DFT results

We ran HSE06 hybrid DFT on Cd1 Cr2 Ge1 O6 (R3, no. 146) and found that its conventional cell volume (hexagonal axes) is 310.2 Å³ and its number of atoms in the cell is 30. We ran r2SCAN meta-GGA on Nb (Im-3m) and found that its conventional cell volume (2 atoms) is 36.08 Å³.